Calculations on trigonal barium titanium selenide (space group P3m1, no. 156) with PBEsol yield a unit-cell volume of 130.6 Å³ and a number of formula units Z of 1.